First-principles data

Al₂BiAs (space group I4̄2d, tetragonal)
functional: Boltzmann equation in r2SCAN+rVV10
lattice thermal conductivity anisotropy ratio κ_max/κ_min at room temperature (BTE, r2SCAN): 1.18
minimum principal component of κph(300 K) from the BTE at the r²SCAN level: 17.18 W/m·K
r2SCAN+vdW average phonon linewidth-to-frequency ratio at room temperature: 0.4 %
orientation-averaged phonon thermal conductivity at room temperature from r²SCAN Boltzmann transport calculations: 19.29 W/m·K

Ca3Ag2Zn2P4 (space group P-3m1)
functional: Boltzmann equation in r2SCAN
remark: without scattering by electrons
lattice thermal conductivity anisotropy ratio κ_max/κ_min at room temperature (BTE, r2SCAN): 1.77
minimum principal component of κph(300 K) from the BTE at the r²SCAN level: 1.45 W/m·K
average κL (r2SCAN, 300 K): 2.19 W/m·K

Y₂CTe (space group P6₃/mmc, hexagonal)
functional: Boltzmann equation in r2SCAN+rVV10
remark: without scattering by electrons; metallic, and in good metals electrons carry most of the heat; the lattice part leaves out scattering by electrons, so may be too high
lattice thermal conductivity anisotropy ratio κ_max/κ_min at room temperature (BTE, r2SCAN): 1.12
minimum principal component of κph(300 K) from the BTE at the r²SCAN level: 6.00 W/m·K
direction-averaged lattice thermal conductivity κL at room temperature from dispersion-corrected r2SCAN: 6.23 W/m·K

Mn₃OF₅ (space group C2/m, monoclinic)
functional: Boltzmann equation in r2SCAN
remark: without scattering by spins
lattice thermal conductivity anisotropy ratio κ_max/κ_min at room temperature (BTE, r2SCAN): 1.37
minimum principal component of κph(300 K) from the BTE at the r²SCAN level: 3.72 W/m·K
average κL (r2SCAN, 300 K): 4.23 W/m·K